DFT results

- amorphous Zr oxynitride with 45% N: r²SCAN+rVV10 (remark: a learned potential made the glass) mass density (ρ) 5.64 g/cm^3
- CaVO₃ (C2/c): r²SCAN+U calculated density 4.29 g/cm^3 [measured: CaVO3 (perovskite type, Pnma): density = 4.291 g/cm³ (X-ray cell volume)]
- K₂Ba₅F₁₂ (P1): r²SCAN+rVV10 calculated density 4.08 g/cm^3, energy above the convex hull of competing phases 75 meV per atom, cohesive energy of the solid 5.13 eV atom⁻¹
- Zr3RuGa3Ge2 (P-62m): DFT-r2SCAN calculated density 7.77 g/cm^3
- Nd₂CoGe₂ (C2/m): DFT-r2SCAN calculated density 7.47 g/cm^3, energy above the convex hull of competing phases 54 meV per atom, total DOS at the Fermi energy 0.51 per eV per atom
- melt-quenched amorphous Te₀.₄Se₀.₃₄As₀.₂₆: r²SCAN+rVV10 (remark: a learned potential made the glass) mass density (ρ) 5.03 g/cm^3
- TaGe₂ (P6₂22): DFT-r2SCAN calculated density 11.26 g/cm^3, energy above the convex hull of competing phases 26 meV per atom, cohesive energy of the solid 5.44 eV atom⁻¹, total DOS at the Fermi energy 0.39 per eV per atom [measured: density = 11.392 g/cm³ (CrSi2 type, X-ray density)]
- a-Fe₀.₅₅B₀.₂Co₀.₂Ta₀.₀₅: DFT-r2SCAN (remark: a learned potential made the glass) mass density (ρ) 8.36 g/cm^3
- amorphous Zr36Ir26Cu21Ta17: DFT-r2SCAN (remark: a learned potential made the glass) mass density (ρ) 11.9 g/cm^3
- ScGeSe3 (Cmc21): r²SCAN+rVV10 (remark: elastically unstable) calculated density 4.92 g/cm^3
- Sc₅MnPd₄ (P4/mmm), AFM, alternating (100) planes: DFT-PBEsol calculated density 6.893 g/cm^3, mean nearest-neighbor separation 2.786 Å
- ZrNi2Cu3 (P6/mmm): DFT-r2SCAN calculated density 8.446 g/cm^3, mean nearest-neighbor separation 2.453 Å, lattice parameter a 4.738 Å, c-axis length 4.038 Å, mean Cu-site bond distance (CN = 8) 2.404 Å
- Ir₅Sn₄I₂ (P3̄m1): DFT-r2SCAN calculated density 11.19 g/cm^3, energy above the convex hull of competing phases 175 meV per atom, cohesive energy of the solid 4.73 eV atom⁻¹, total DOS at the Fermi energy 0.69 per eV per atom
- Zn₂PbO₄ (Cmmm): DFT-HSE06 calculated density 7.575 g/cm^3, mean nearest-neighbor separation 1.982 Å, lattice parameter a 5.889 Å, unit-cell edge length b 8.959 Å, c-axis length 3.340 Å, mean Pb-site bond distance (CN = 6) 2.186 Å
- La31Ti (Pm-3m), no spin: DFT-r2SCAN calculated density 6.27 g/cm^3, cohesive energy of the solid 3.91 eV atom⁻¹, total DOS at the Fermi energy 1.795 per eV per atom
- Ba₂BiNbO₆ (R3̄): r²SCAN+rVV10 calculated density 7.15 g/cm^3, cohesive energy of the solid 5.85 eV atom⁻¹
- CaTi3(BO3)4 (C2): r²SCAN+U calculated density 3.39 g/cm^3
- Sb₂O₃ (P2₁2₁2₁): DFT-r2SCAN calculated density 5.58 g/cm^3, energy above the convex hull of competing phases 33 meV per atom, cohesive energy of the solid 4.09 eV atom⁻¹ [measured: Sb2O3 (phase not stated): density = 5670 kg/m³, or 5.67 g/cm³ (293 K), cohesive energy = 4.0547 eV per atom (0 K)]
- SrAu₅Al (I4̄m2): DFT-r2SCAN calculated density 13.3 g/cm^3
- rock-salt LuBi (Fm3̄m), [001] axis strained uniaxially by -1.5%: DFT-PBEsol calculated density 11.20 g/cm^3, mean nearest-neighbor separation 3.020 Å, shortest Lu–neighbor distance in the first coordination shell 3.020 Å, longest Lu bond length in the first coordination shell 3.071 Å, ⟨ε⊥⟩ 0.143 %
- YV₆Sn₄ (R3̄m): DFT-r2SCAN calculated density 7.28 g/cm^3
- melt-quenched amorphous Ta₀.₇₈Hf₀.₁₇Si₀.₀₅O₂.₃₉: r²SCAN+rVV10 (remark: a learned potential made the glass) mass density (ρ) 7.82 g/cm^3
- BaSr₆ (P1̄): DFT-r2SCAN calculated density 2.71 g/cm^3
- Ga₈Te₁₂S₃ (C2/c): r²SCAN+rVV10 calculated density 5.56 g/cm^3, energy above the convex hull of competing phases -10 meV per atom, cohesive energy of the solid 3.21 eV atom⁻¹